At the r2SCAN+rVV10 level, amorphous SiGeOx (Si:Ge = 70:30) (remark: a learned potential made the glass; the cells have voids; this method failed its lab check; its conductivities tend to be low) shows a κAF(600 K) of 0.911 W m-1 K-1.
At the r2SCAN+rVV10 level, amorphous zirconium hafnium lanthanum oxynitride (Zr0.58Hf0.27La0.15O1.216N0.473) (remark: a learned potential made the glass; this method failed its lab check; its conductivities tend to be low) shows a κAF(600 K) of 0.986 W m-1 K-1.
According to r2SCAN+rVV10, amorphous Al0.8Mg0.14Sr0.06Ox (remark: a learned potential made the glass; this method failed its lab check; its conductivities tend to be low) has a κAF(600 K) of 1.66 W m-1 K-1.
At the r2SCAN+rVV10 level, amorphous silicon aluminum oxynitride (Si0.9Al0.1O1.418N0.355) (remark: a learned potential made the glass; this method failed its lab check; its conductivities tend to be low) shows a κAF(600 K) of 1.26 W m-1 K-1.